| Formula | Symmetry | Functional | Magnetic moment [μB/formula unit] |
|---|---|---|---|
| spinel CdCr2O4 | Fd-3m | r²SCAN+U | 6.00 |
| Mn2PdZn | P4/mmm | rVV10 | 0.00 |